First-principles data

crystal	space group	case	method	work function [eV]
Hf3Pt2NiAl3(10-10) surface	P-62m, hexagonal	18.3 Å thick layer	HSEsol	4.17
BaV6O11(10-10) surface	P63/mmc, hexagonal	BaVO2 (out of BaVO4) termination above O	DFT (r2SCAN)	3.27
Nd10Au3As8O10(001) surface	I4/m, tetragonal	Nd termination above Au3As8	DFT (r2SCAN)	3.38
BiNiSe	P213	(110) surface, ending in Bi over Bi	DFT (r2SCAN)	4.12